Computed values

TiAl on AlP(001) was studied in r2SCAN with HSE06 band edges (remark: this method failed a lab check: a barrier's change between two contacts on one III–V crystal; this method failed a lab check: a barrier's change between two nitrides or other such compounds on Si or Ge), where its n-SBH equals 0.61 eV and its p-SBH equals 1.65 eV. Mg3Ta2O8 (010) [C2/c] (top layer 2 Mg, then 2 O) was studied in r2SCAN meta-GGA, where its calculated band gap energy at the crystal face equals 4.74 eV. A vacancy on the Ca sublattice in CaMg2As2 [P-3m1] (in the growth that favours it most) was studied in r2SCAN with HSE06 band edges, where its midgap formation energy equals 0.81 eV. Within r2SCAN+rVV10, ordered PbTe0.8Se0.2 [I4/mmm] is found to have a V_zz(Se) of 1.18 ×10²¹ V/m² and a Se-site field-gradient asymmetry parameter of 0.00. Within optB88-vdW, filled β-cristobalite-type CsTaN2 is found to have a cell volume per atom of 22.1 Å³/atom. the WTe2/PtSTe vdW heterojunction was studied in r2SCAN+rVV10 with HSE06 band edges, where its barrier height for electrons going from PtSTe to WTe2 equals 0.143 eV. Within r2SCAN+U, ZnNiPt2O6 [Cmmm] (at 600 K) is found to have a lattice thermal conductivity along the a axis within a single 100 nm grain of 5.7 W/mK, a lattice thermal conductivity along the b axis within a single 100 nm grain of 4.9 W/mK and a lattice thermal conductivity along the c axis within a single 100 nm grain of 9.5 W/mK. Within r2SCAN with HSE06 band edges, interstitial H in Ca3MgO4 [Cmmm] (in the growth that favours it most) is found to have a midgap formation energy of 1.34 eV. Within r2SCAN+U+rVV10, Rb2LiCrI6 [C2/m] is found to have a mean onsite force constant of the rubidium atoms of 15 N/m, a mean onsite force constant of the lithium atoms of 20 N/m, a mean onsite force constant of the chromium atoms of 131 N/m and a mean onsite force constant of the iodine atoms of 48 N/m. Al in contact with In2AsP (001) was studied in r2SCAN meta-GGA, where its specific interfacial energy equals 0.472 J/m². Within r2SCAN meta-GGA, ordered Ca2Mg0.5Zn0.5 [F-43m] is found to have a V_zz(Zn) of 4.25 ×10²¹ V/m², a Zn-site field-gradient asymmetry parameter of 0.00, a Zn quadrupolar coupling magnitude of 12.5 MHz and a highest nuclear quadrupole resonance frequency of zinc of 3.76 MHz. Zr5Ge2 [C2/c] was studied in r2SCAN meta-GGA, where its ε_1 at 633 nm equals 2.6 and its imaginary part of the dielectric function at 633 nm equals 19.